{"formula": "InB3P3As", "sg": "Cm, no. 8", "case": "under biaxial strain of -1% in the (001) plane", "xc": "PBEsol", "DOS within ~0.2 eV of EF [states/eV per atom]": 0.085, "strain-induced change in total energy [meV/atom]": 2.053, "direction-averaged in-plane stress σip (positive for tension) [GPa]": -2.030}